Calculated properties

* Mg4NbS3O2 (Cm): r2SCAN mean bond length at the O site for 6-fold coordination 2.346 Å, mean bond length at the S site for 6-fold coordination 2.539 Å